Calculated properties

DFT-PBEsol run on rock-salt hafnium mononitride (HfN) finished: mean linear expansion coefficient α at 300 K = 6.061 ppm/°C, Grüneisen constant γ at 300 K = 1.834, heat capacity at constant pressure (300 K) = 40.06 J/(mol K), entropy at 298.15 K = 44.14 J/(mol K) [lab value: linear thermal expansion coefficient 6.9 10⁻⁶/K (fcc), heat capacity 39.4 J/(mol K) (298.15 K), standard entropy 45.66 J/(mol K) (298 K)]
DFT-PBEsol run on ferroelectric LiTaO3 (R3c) finished: lowest Γ-point phonon frequency excluding acoustic modes (imaginary reported as negative) = 140.4 cm-1, mean linear expansion coefficient α at 300 K = 11.04 ppm/°C, Grüneisen constant γ at 300 K = 1.434, heat capacity at constant pressure (300 K) = 96.40 J/(mol K), entropy at 298.15 K = 91.80 J/(mol K) [lab value: linear thermal expansion coefficient 16.2 10⁻⁶/K (single crystal, along a), heat capacity 100 J/(mol K) (298 K), standard entropy 90 J/(mol K) (hexagonal, 298 K)]
DFT-PBEsol run on A15 Ta3Au (Pm-3n) finished: lowest Γ-point phonon frequency excluding acoustic modes (imaginary reported as negative) = 78.06 cm-1, mean linear expansion coefficient α at 300 K = 7.294 ppm/°C, Grüneisen constant γ at 300 K = 2.007, heat capacity at constant pressure (300 K) = 101.68 J/(mol K), entropy at 298.15 K = 169.24 J/(mol K)
PBEsol, harmonic run on Ba2Ti2Ta3O9 (P4/mmm, no. 123), element: Ti finished: edge ratio ν_high/ν_low of the lowest-frequency vibrational band gap calculated with PBEsol (1 if no gap opens) = 1.02, phonon zero-point energy (ZPE) with the PBEsol functional = 58.7 meV/atom, S_vib (298 K, PBEsol) = 347 J/(mol K), harmonic C_v(298 K) from PBEsol = 322 J/(mol K), PBEsol titanium phonon band center = 282 cm-1, PBEsol rms displacement of Ti along one axis at 298 K = 0.058 angstrom